We ran PBEsol+DMFT on Mg2NbAs3 (Cmc21) and found that its electronic heat capacity coefficient γ is 5.244 mJ/(mol K²).
When Al3Mo2Cu (P4/mmm) is calculated with PBEsol+DMFT, the electronic heat capacity coefficient γ is 9.954 mJ/(mol K²).